CdTe, uniaxial strain ∥ [001]: +3%; GGA-PBEsol; volumetric mass density 5.768 g/cm³; mean nearest-neighbour distance 2.822 Å; d_min(Cd–first shell) 2.822 Å; distance from cadmium to the furthest atom in its first coordination sphere 2.822 Å; mean transverse strain ε_trans -1.183 % [lab value: unstrained CdTe (F-43m): density = 5.85 g/cm³ (polycrystal, hot-pressed)]
GeSb2SeTe3, two-dimensional (2D) nanosheet, +3% in-plane biaxial strain; r²SCAN (remark: doubtful); ionization energy 5.4 eV
Tl3U4O12 (P4/mmm, #123); r²SCAN; maximum on-site magnetic moment 0.89 Bohr magnetons; magnetization 0.00 T; absolute DOS spin polarization at E_F 0.0 %; energy by which FM order is favored over the best competing order -8 meV per magnetic atom
IO2 (P21/c); r2SCAN+rVV10; calculated band gap E_g 1.9 eV
AgNiCl4 (P2/m, #10); r2SCAN+rVV10 (remark: the magnetic order is undecided); maximum on-site magnetic moment 1.61 Bohr magnetons; magnetization 0.00 T; absolute DOS spin polarization at E_F 0.0 %; energy by which FM order is favored over the best competing order -3 meV per magnetic atom
gamma-GaSe (R3m, #160), two-dimensional (2D) nanosheet, 2L; PET-OMAD-S+D3(BJ) (machine-learned potential); cleavage energy 0.5 J/m2
Cd3Se2Te (P-3m1, #164); PET-OMAD-S (machine-learned potential); G_Hill 24.47 GPa; VRH-averaged elastic modulus E 64.87 GPa; stiffness matrix element C11 92.21 GPa; stiffness matrix element C12 42.23 GPa; stiffness matrix element C13 50.47 GPa; stiffness matrix element C33 86.53 GPa
Mn5F14 (P-1); r2SCAN+U; maximum on-site magnetic moment 3.54 Bohr magnetons; magnetization 0.99 T; absolute DOS spin polarization at E_F 100 %; energy by which FM order is favored over the best competing order 11.9 meV per magnetic atom
Ir2OSe2 (Pbcn, #60); r2SCAN+rVV10; volumetric mass density 12.04 g/cm³; cohesive energy (E_coh) 5.05 eV per atom
cubic diamond (C), -1.6% isotropic strain within the (001) plane; PET-OMat-S (machine-learned potential); κ_l,avg (300 K) 2531 W m⁻¹ K⁻¹; phonon thermal conductivity perpendicular to the c-axis at 300 K 2525 W m⁻¹ K⁻¹; lattice thermal conductivity κ_L along c at 300 K 2544 W m⁻¹ K⁻¹; average κ_L at 300 K (isotopically pure) 3548 W m⁻¹ K⁻¹ [lab value: C (diamond, Fd-3m): thermal conductivity = 2100 W/(m K) (298 K, CVD-grown); unstrained C (diamond, Fd-3m): thermal conductivity = 2000 W/(m K)]
cubic CdF2, uniaxial strain ∥ [001]: -3%; GGA-PBEsol; lowest optical phonon frequency at Γ (imaginary shown as negative) 220.3 cm⁻¹
AlB2-type NbB2, +1% strain along the [0001] axis, no transverse cell relaxation; GGA-PBEsol; ρ(300 K) 9 μΩ cm [lab value: unstrained NbB2 (P6/mmm): resistivity = 12 μΩ cm (293 K)]